DFT results

At the r2SCAN level, Al2O6Se (P4_2/mnm, #136) shows a density of 4.76 g/cm³, an energy above competing phases of 34 meV/atom and a cohesive energy of 5.06 eV/atom.

According to r²SCAN+rVV10, C13H21NO3 (P21) has a nearest neighbours (C–H) of 1.09 Å, a nearest neighbours (C–O) of 1.21 Å and a nearest neighbours (C–N) of 1.36 Å.

At the HLE17 level, C5N4 (R3c) (at 1 GPa) shows a theoretical band gap of 6.33 eV.

At the r²SCAN+rVV10 level, SbTe2 (Cmce, #64) shows a states at the Fermi level of 0.49 per eV per atom.

According to r2SCAN, TaSbO5 (C2/c) has a highest polar longitudinal frequency of 985 cm-1.

At the r2SCAN level, YMoSi (Pnma) shows an elastic constant (C11) of 230 GPa, an elastic constant (C12) of 105 GPa, an elastic constant (C13) of 63.4 GPa, an elastic constant (C22) of 165 GPa, an elastic constant (C23) of 79.7 GPa and an elastic constant (C33) of 219 GPa.

According to r2SCAN, O6Si2Zr (1 0 0) (C2/c, #15) (terminated by 2 O over Si and O, from the bulk band edges) has a surface electron affinity of 3.17 eV.

According to r2SCAN, AuMgSr (P-62m, #189) has a resistivity times mean free path along worst axis of 21.5 ×10⁻¹⁶ Ω m².

At the r2SCAN level, Ba2CoCuN2 (P2/c, #13) shows a theoretical least direct gap of 0.05 eV.

At the r2SCAN level, CaIn2Ni4Y2 (C2/m, #12) shows an electrons per atom (filled shells, Y 4d) of 2.1, a band centre from the Fermi level (filled shells, Y 4d) of -2.09 eV, an electrons per atom (filled shells, Ni 3d) of 8.9, a band centre from the Fermi level (filled shells, Ni 3d) of -1.70 eV, an electrons per atom (filled shells, In 5s) of 1.3 and a band centre from the Fermi level (filled shells, In 5s) of -6.27 eV.

At the r2SCAN level, Ag5CuF8 (I-4) shows an elastic constant (C16) of -4.6 GPa.

At the r²SCAN+rVV10 level, GeK2Se4 (P2_1/c, #14) shows an electron mass (along b) of 3.3 m_e, an electron mass (at 6° from the normal to the ab plane) of 4.2 m_e and an electron mass (at 6° from a) of 5.8 m_e.